Task: estimate the r²SCAN result for IrCr2B6 [Cmcm, no. 63].
Answer: reflectance at a wavelength of 58.4 nm from time-dependent density functional theory 41.4 %, reflectance at a wavelength of 30.4 nm from time-dependent density functional theory 1.19 %, TDDFT absorption depth at 58.4 nm 5.6 nm and TDDFT absorption depth at 30.4 nm 28.0 nm